Calculated properties

Calculations on diyttrium carbide electride (space group R3̄m) with PBEsol yield a unit cell volume (hexagonal axes, 9 atoms) of 200.8 Å³.
Calculations on Cs₃MnCl₅ (space group I4/mcm) with r²SCAN+rVV10 yield a unit cell volume of 1211 Å³ and a number of formula units Z of 4.
With rigid-ion Morse (force field), we obtain for TiSi₃O₈ (space group Immm) a unit cell volume (Z = 2) of 213.0 Å³ and a volume per atom of 8.876 Å³.
Calculations on InSnPBr (space group R3m) with optB88-vdW yield a unit cell volume (hexagonal axes, Z = 3) of 340.4 Å³.
Calculations on LaYAl6 (space group P-6m2) with SevenNet-l3i5 (machine-learned potential) yield a unit cell volume (Z = 1) of 168.4 Å³.
With MACE-MPA-0 (machine-learned potential), we obtain for Lu3CuO6 (space group P-1) a unit cell volume (Z = 1) of 123.5 Å³.
With r2SCAN, we obtain for MgCd5S6 (space group C222) a unit cell volume (24 atoms) of 598.5 Å³.
Calculations on InGaBP3 (space group P63mc) with r²SCAN+rVV10 yield a unit cell volume of 226.2 Å³, a number of atoms in the cell of 12 and a volume per atom of 18.85 Å³.
With r²SCAN+rVV10, we obtain for PbAu₂SeS (space group P4₁) a unit cell volume of 496.4 Å³ and a number of formula units Z of 4.
With r2SCAN, we obtain for K₃(SeO₄)F (space group I4/mcm) a unit cell volume (36 atoms) of 605.9 Å³.
Calculations on CrRh₄CuGa₂ (space group P4/mmm) with PET-OMat-S (machine-learned potential) yield a unit cell volume (8 atoms) of 108.9 Å³.
Calculations on SrBiCuS3 (space group Cmcm) with MACE-MPA-0 (machine-learned potential) yield a unit cell volume (Z = 4) of 562.2 Å³.